First-principles data

Formula	Symmetry	Method	Result
Hg2 Si1 Te4	No. 121	r²SCAN	volume of the conventional unit cell (14 atoms) 485.4 Å³
Hg2MgSTe2	I-4m2	HSE06	volume of the conventional unit cell 378.2 Å³; number of formula units Z 2; volume per atom 31.52 Å³